First-principles data

## dihydroxyaluminum sodium carbonate (space group Imma)
r2SCAN meta-GGA results
dE_g/dP: 112 meV/GPa
calculated dE_g/d ln V: -6.51 eV
incompressibility K: 58.3 GPa

## TlCrO4 (space group Pnma)
r2SCAN meta-GGA results
electron effective mass: 3.60 m₀

## CaSiN2 (space group Pbca), Si vacancy, site 8c at 0.18 0.23 0.44
HSE06 hybrid DFT results
(4+/3+) level relative to the valence band maximum: 1.39 eV
(4+/3+) level's depth below the conduction band minimum: 3.36 eV

## In4SSeTe2 (space group R3m), Sb on the Te site (site 1 of 2), 1 in 8
HSE06+D3(BJ) results
remark: doubtful: the cell isn't fully relaxed
substitution energy E_sub: 1.6 eV

## okayamalite (B2Ca2O7Si), Be on the B site, in the growth that favours it most
r2SCAN with HSE06 band edges results
remark: further charges may be stable
formation energy with the Fermi level at midgap: -0.59 eV

## hexagonal Sb2Te
HSE06+D3(BJ) results
atomic volume: 30 Å3/atom

## GaIrMnNb (space group F-43m)
r2SCAN meta-GGA results
plasma frequency ω_p: 2.65 eV
rms electron group velocity at E_F: 2.90 ×10⁵ m/s
bulk resistivity × electron mean free path: 21.5 ×10⁻¹⁶ Ω m²

## ordered Mg0.5Cd0.5Te (space group Cm), Li on the Cd site, site 2a at 0.5 0 0.5, in the growth that favours it most
r2SCAN+rVV10 with HSE06 band edges results
remark: further charges may be stable
formation energy with the Fermi level at midgap: 0.21 eV

## ordered Mg0.5Hg0.5O (space group R-3m), interstitial Hg
r2SCAN with HSE06 band edges results
unpaired electron count at charge +2: 0.00
unpaired electron count at charge +1: 1
unpaired electron count at charge 0: 0.00
unpaired electron count at charge -1: 1

## Br18Cs6Pb5Tl (space group P-1)
r2SCAN+rVV10 results
atomic volume: 39 Å3/atom

## CrN4Zn3 (space group Pmn2_1)
r2SCAN meta-GGA results
highest polar LO phonon frequency: 864 1/cm

## AsMg2P3Si2 (space group C2), excess electron self-trapped as a small polaron
r2SCAN meta-GGA results
remark: no self-trapped carrier was found
polaron stabilization energy: 0.00 eV

## C8H5BF3IO4 (space group P-1)
r2SCAN+rVV10 results
2p orbital population per O atom (occupied states): 4.7
centre of gravity of the occupied O 2p states with respect to the top of the valence band: -3.85 eV
5p orbital population per I atom (occupied states): 3.8
centre of gravity of the occupied I 5p states with respect to the top of the valence band: -3.14 eV
2p orbital population per F atom (occupied states): 5.1
centre of gravity of the occupied F 2p states with respect to the top of the valence band: -5.90 eV

## CBTS (space group P3_121)
r2SCAN with spin–orbit coupling results
remark: The undoped crystal's own electrons and holes change the coefficient by 10 μV/K or more up to 10¹⁹ per cm³ at 900 K, and the second set's often at heavier doping and lower temperature too. Those values, of which some even have their sign reversed, hang on the gap, and on giving electrons and holes the same relaxation time. r2SCAN usually makes a gap too narrow. HSE06 gives these bands a gap of 1.60 eV
intrinsic carrier concentration at 600 K: 2e+16 cm^-3
intrinsic carrier concentration at 900 K: 5.2e+17 cm^-3

## CeK2PbS4 (space group P2/m)
r2SCAN+rVV10 shifted to the HSE06 gap results
principal refractive index at 589 nm (axis nearly normal to the ab plane): 2.38
n_b(589 nm): 2.87
n (λ = 589 nm, E at 5° to a): 3.33

## La3MnN5 (space group I4/mcm), double counting: fixed, bands: r2scan, kelvin: 600
r2SCAN+DMFT at 600 K with a fixed double counting, paramagnetic results
charge gap of the paramagnetic DMFT solution: 0.0 eV
DMFT mass enhancement 1/Z: 1.49
γ_DMFT per f.u.: 23.0 mJ/(mol K²)
DMFT long-time local moment along one axis in the paramagnetic state, maximum over sites: 0.63 μ_B
largest equal-time local moment ⟨m_z²⟩^(1/2) from dynamical mean-field theory (DMFT): 1.87 μ_B

## C12H14N2O5 (space group P-1)
r2SCAN+rVV10 results
H–O nearest-neighbor distance: 0.98 Å
C–H nearest-neighbor distance: 1.08 Å
C–O nearest-neighbor distance: 1.23 Å
C–N nearest-neighbor distance: 1.34 Å
C–C nearest-neighbor distance: 1.39 Å

## PdS2O7 (space group I4/m), (110) surface
r2SCAN+rVV10 results
remark: may be polar
E_surf: 0.7 J/m2

## CoCr3Na4O8 (space group C2/m)
HSE06 hybrid DFT results
calculated E_gap: 3.3 eV

## Nd(NH2SO3)3·2H2O (space group P-1)
r2SCAN+rVV10 results
remark: 4f levels left out
E_hull: 87 meV/atom
crystallographic density D_x: 2.78 g cm⁻³

## AgCa2CuF8 (space group P-1)
r2SCAN shifted to the HSE06 gap results
refractive index n at 48° from [010] (λ = 589 nm): 1.49
n (λ = 589 nm, E at 45° to a): 1.62
refractive index n at 42° from [010] (λ = 589 nm): 1.66

## CuNaSe3Th (space group Cmcm)
r2SCAN+rVV10 shifted to the HSE06 gap results
refractive index along the a axis at 589 nm: 2.84
n_b(589 nm): 2.63
real part of the refractive index for E ∥ c at 589 nm: 2.85

## Ge3Mg4Se5Te2 (space group R3m), -3% biaxial strain in the (0001) plane
SCAN0 results
calculated direct gap E_g,dir: 2.247 eV

## Cu3Ir2Zn3 (space group Pmmm)
r2SCAN meta-GGA results
ε_1 at 633 nm: -0.46
optical dielectric constant (imaginary part, 633 nm): 16

## CaLaZn10 (space group P6/mmm), (11-22) surface
r2SCAN meta-GGA results
E_surf: 1.1 J/m2

## NH4Al(CO3)(OH)2 (space group Pnma), holes
r2SCAN with spin–orbit coupling results
remark: The holes are so heavy that they may hop rather than move in bands, which the calculation assumes
S (600 K, doping 1e+18 cm⁻³): 777 uV/K
S (600 K, doping 1e+19 cm⁻³): 579 uV/K
S (600 K, doping 1e+20 cm⁻³): 381 uV/K
S (600 K, doping 1e+21 cm⁻³): 186 uV/K

## BaO6PdRh (space group P312), at 300 K
r2SCAN meta-GGA results
lattice thermal conductivity: 5.5 W/m·K
κ_L (isotopically pure): 5.5 W/m·K
κ_L at 100 nm grain size: 4.5 W/m·K
lattice contribution to the thermal diffusivity: 2.6 mm²/s
volumetric heat capacity at constant volume: 2.12 MJ/(m³ K)
heat-capacity-weighted anharmonic phonon linewidth as a percentage of frequency: 1.2

## In4PtRuSr2 (space group Amm2)
r2SCAN meta-GGA results
V_zz(Ru): -5.26 ×10²¹ V/m²
magnitude of C_Q(Ru): 58.5 MHz
max. NQR freq. (Ru): 16.8 MHz

## FMgSbSr (space group P4/nmm)
r2SCAN meta-GGA results
splitting of the top two valence bands: 0.00 eV

## ordered Mg0.75Zn0.25S (space group P-43m), Tm on the Zn site
r2SCAN with HSE06 band edges results
remark: further charges may be stable
non-4f unpaired-electron count for net charge +1: 0.00
non-4f unpaired-electron count for net charge 0: 1

## Sr3Te2Se (space group P-3m1), (10-10) surface, ending in half a plane of SrSe over SrTe, from the bulk band edges
HSE06 hybrid DFT results
surface IP: 4.8 eV

## cubic gadolinium aluminate
r2SCAN meta-GGA results
bulk-to-shear modulus ratio: 1.45
longitudinal acoustic velocity: 7.49 km/s
shear wave velocity: 4.49 km/s
average sound speed v_avg: 4.97 km/s
Debye temperature θ_D: 683 K
glass limit of κ_lat: 2.0 W/m·K
experiment: GdAlO3 (perovskite structure, Pnma): longitudinal speed of sound = 6.75 km/s (polycrystal); GdAlO3 (perovskite, Pnma): transverse speed of sound = 4.02 km/s (isotropic aggregate value)